Task: estimate the DFT (r2SCAN) result for thortveitite-type indium pyrosilicate.
Answer: electron-phonon contribution to the band gap temperature coefficient at 300 K (fixed lattice) -1.05 meV/K, fixed-lattice el-ph contribution to ΔEg(ZPR) -643 meV and phonon-induced band gap shift at 300 K (fixed lattice, including zero-point motion) -824 meV

Task: estimate the DFT (r2SCAN) result for alpha-silver aluminium oxide.
Answer: rate of change of band-gap energy with temperature at 300 K -0.34 meV/K, band gap ZPR -263 meV, ΔEg at 300 K relative to the static-lattice gap -317 meV, Eg(300 K) − Eg(0 K) -54 meV and average electronic permittivity εel 5.30

Q: What does DFT (r2SCAN) give for ordered In0.5Al0.5P (I-42d)?
A: The electron-phonon contribution to the band gap temperature coefficient at 300 K (fixed lattice) is -0.38 meV/K, the fixed-lattice el-ph contribution to ΔEg(ZPR) is -79 meV and the phonon-induced band gap shift at 300 K (fixed lattice, including zero-point motion) is -156 meV.

Q: What does DFT (r2SCAN) give for 3R-molybdenum(IV) selenide (R3m)?
A: The electron-phonon contribution to the band gap temperature coefficient at 300 K (fixed lattice) is -0.20 meV/K, the fixed-lattice el-ph contribution to ΔEg(ZPR) is -32 meV and the phonon-induced band gap shift at 300 K (fixed lattice, including zero-point motion) is -73 meV.

Q: What does DFT (r2SCAN) give for chalcopyrite cadmium germanium diphosphide (I-42d)?
A: The implicit (volume expansion) part of the temperature derivative of the energy gap at 300 K is -0.09 meV/K, the lattice expansion contribution to the zero-point renormalization of the band gap is -32 meV and the thermal expansion (TE) correction to the static-lattice bandgap at 300 K is -44 meV.

Q: What does DFT (r2SCAN) give for ordered WSe0.5S1.5 (Pm)?
A: The electron-phonon contribution to the band gap temperature coefficient at 300 K (fixed lattice) is -0.18 meV/K, the fixed-lattice el-ph contribution to ΔEg(ZPR) is -30 meV and the phonon-induced band gap shift at 300 K (fixed lattice, including zero-point motion) is -65 meV.

Q: What does DFT (r2SCAN) give for Ca1 In2 P2 (P6_3/mmc)?
A: The rate of change of band-gap energy with temperature at 300 K is -0.27 meV/K, the band gap ZPR is -64 meV, the ΔEg at 300 K relative to the static-lattice gap is -116 meV, the Eg(300 K) − Eg(0 K) is -52 meV and the average electronic permittivity εel is 10.10.

Task: estimate the DFT (r2SCAN) result for ordered Ga0.25Al1.75O3 (R-3).
Answer: rate of change of band-gap energy with temperature at 300 K -0.81 meV/K, band gap ZPR -832 meV, ΔEg at 300 K relative to the static-lattice gap -935 meV, Eg(300 K) − Eg(0 K) -103 meV and average electronic permittivity εel 3.20